First-principles data

| formula | space group | theory | result |
|---|---|---|---|
| iron nickel boride FeNiB2 | #74 | MACE-MPA-0 (machine-learned potential) | volume of the conventional unit cell (16 atoms) 125.6 Å³ |
| hafnium titanium niobium nitride HfTiNb2N4 | #10 | DFT (PBE) | volume of the unit cell 85.62 Å³; number of formula units Z 1; volume per atom 10.70 Å³ |